AlGa3N4 (010) [wurtzite (11-20)]/FeS2 (100) interface
functional: r²SCAN+rVV10 with HSE06 band edges
valence offset (film less substrate): -0.27 eV
conduction offset (film less substrate): 1.23 eV

RbLaO2 (0001)/CaMg2As2 (0001) interface
functional: r²SCAN+rVV10 with HSE06 band edges
valence offset (film less substrate): 0.88 eV
conduction offset (film less substrate): 3.78 eV

Bi2Se3O10 (110)/BiOF (001) interface
functional: r²SCAN+rVV10 with HSE06 band edges
valence offset (film less substrate): -0.276 eV
conduction offset (film less substrate): 0.213 eV

BiOCl (001)/WS2 (0001) interface
functional: r²SCAN+rVV10 with HSE06 band edges
valence offset (film less substrate): -2.81 eV

ZnGeAs2 (110)/AlAs (110) interface
functional: r²SCAN+rVV10 with HSE06 band edges
remark: not checked against measurements
valence offset (film less substrate): 0.70 eV
conduction offset (film less substrate): -0.26 eV

I-42m Ag2BaGeS4(100) on Fd-3m Si(111)
functional: r²SCAN+rVV10 with HSE06 band edges
valence offset (film less substrate): -0.135 eV
conduction offset (film less substrate): 0.376 eV

Si (100)/Sb2S3 (100) interface
functional: r²SCAN+rVV10 with HSE06 band edges
valence offset (film less substrate): 0.773 eV
conduction offset (film less substrate): 0.104 eV

I-42d AgAlSe2(101) on F-43m GaP(100)
functional: r²SCAN+rVV10 with HSE06 band edges
valence offset (film less substrate): -0.38 eV
conduction offset (film less substrate): -0.28 eV

BeTe (110)/BiFeO3 (11-20) interface
functional: r²SCAN+rVV10 with HSE06 band edges
valence offset (film less substrate): 2.33 eV
conduction offset (film less substrate): 1.34 eV

TiO2 (112) (I41/amd)/La4Ti3O12 (10-14) interface, coincidence cell 2
functional: r²SCAN+rVV10 with HSE06 band edges
valence offset (film less substrate): -0.845 eV
conduction offset (film less substrate): -1.75 eV

I4/mmm Sr2TiO4(001) on P63/mmc WSe2(0001)
functional: r²SCAN+rVV10 with HSE06 band edges
valence offset (film less substrate): -0.26 eV
conduction offset (film less substrate): 1.86 eV

C2/c Y2SiO5(10-1) on I41/a ZrGeO4(112)
functional: r²SCAN+rVV10 with HSE06 band edges
valence offset (film less substrate): 0.248 eV
conduction offset (film less substrate): 0.986 eV

CuBr (110)/AlInP2 (100) [zincblende (110)] interface
functional: HSE06
remark: not checked against measurements
valence offset (film less substrate): -0.15 eV
conduction offset (film less substrate): -0.15 eV

Pna21 BiInO3(100) on Cmce KO(110)
functional: r²SCAN+rVV10 with HSE06 band edges
valence offset (film less substrate): -0.834 eV

Cu3NbS4 (100)/orthorhombic perovskite BaTiO3 (100) interface
functional: r²SCAN+rVV10 with HSE06 band edges
valence offset (film less substrate): 1.09 eV
conduction offset (film less substrate): 0.15 eV

BaHfN2 (001)/GaP (110) interface
functional: r²SCAN+rVV10 with HSE06 band edges
valence offset (film less substrate): 1.21 eV
conduction offset (film less substrate): 1.14 eV